Simulation summary

r2SCAN+rVV10 gives WBaSe4 (space group Pnma, no. 62) a unit cell volume (24 atoms) of 748.1 Å³.
DFT-r2SCAN gives orthorhombic PdSi a volume of the conventional unit cell (8 atoms) of 118.0 Å³.
DFT-PBEsol gives SnZnBa (space group Cmcm, no. 63) a unit cell volume of 365.1 Å³ and a number of formula units Z of 4.
DFT-HSE06 gives ZnCu2Sc3 (space group P4/mmm, no. 123) a cell volume V (Z = 1) of 107.5 Å³.
DFT-r2SCAN gives Pb3Ti2 (space group Fdd2, no. 43) a volume of the conventional unit cell of 949.6 Å³ and a number of formula units Z of 8.
GFN1-xTB (tight binding) predicts that Ti5C2N3 (space group R-3m, no. 166) has a unit cell volume (hexagonal axes) of 284.0 Å³ and a number of atoms in the cell of 30.
MACE-MPA-0 (machine-learned potential) predicts that Zn3CdMg2O6 (space group Cm, no. 8) has a conventional cell volume (Z = 2) of 311.8 Å³ and a volume per atom of 12.99 Å³.
PET-OMat-S (machine-learned potential) gives VRu (space group P4/mmm) a unit cell volume of 27.16 Å³, a number of formula units Z of 1 and a volume per atom of 13.58 Å³.
DFT-r2SCAN predicts that Al2CuNi (space group P4/mmm, no. 123) has a unit-cell volume (4 atoms) of 49.08 Å³ and a volume per atom of 12.27 Å³.
DFT-PBEsol gives HfAu2Cl2Br4 (space group C2/m, no. 12) a unit cell volume of 609.4 Å³ and a number of atoms in the cell of 18.
optB86b-vdW gives rocksalt ZrN (space group Fm-3m, no. 225) a cell volume of 95.84 Å³ and a number of atoms in the cell of 8.
DFT-PBEsol gives TbNaSe2 (space group R-3m, no. 166) a volume of the unit cell (hexagonal axes, Z = 3) of 301.3 Å³ and a volume per atom of 25.11 Å³.
DFT-PBEsol predicts that Sn2Co3Te2 (space group R-3m, no. 166) has a volume of the unit cell (hexagonal axes, Z = 3) of 375.9 Å³.
DFT-r2SCAN predicts that Co2Rh3Al3 (space group P4/mmm) has a unit cell volume (Z = 1) of 102.9 Å³.
r2SCAN+rVV10 gives CsBF4 (space group I41/amd) a unit cell volume of 450.0 Å³ and a number of formula units Z of 4.
DFT-r2SCAN predicts that ZrYP2 (space group P4/mmm, no. 123) has a conventional cell volume of 81.74 Å³ and a number of atoms in the cell of 4.
AM05 gives C14 Mn2Sc (space group P6_3/mmc, no. 194) a unit-cell volume of 160.1 Å³ and a number of atoms in the cell of 12.
DFT-r2SCAN predicts that rocksalt YSe has a unit-cell volume of 191.1 Å³, a number of atoms in the cell of 8 and a volume per atom of 23.88 Å³.
PBE+D3(BJ) gives WSeS (space group P-6m2, no. 187) a volume of the conventional unit cell of 222.8 Å³ and a number of atoms in the cell of 12.
DFT-PBEsol predicts that Ga2SbN (space group P-4m2, no. 115) has a unit-cell volume of 75.31 Å³ and a number of formula units Z of 1.
DFT-HSE06 gives CsY(SO4)2 (space group P-3) a volume of the unit cell (Z = 1) of 223.3 Å³.
SevenNet-l3i5 (machine-learned potential) gives Pb3BaS4 (space group P4/mmm, no. 123) a unit cell volume of 229.8 Å³, a number of atoms in the cell of 8 and a volume per atom of 28.73 Å³.
DFT-PBEsol predicts that GdPd2Ge2 (space group Fmmm) has a volume of the conventional unit cell (Z = 4) of 360.0 Å³.
DFT-r2SCAN predicts that InCuLa (space group P-62m, no. 189) has a conventional cell volume of 211.7 Å³, a number of atoms in the cell of 9 and a volume per atom of 23.52 Å³.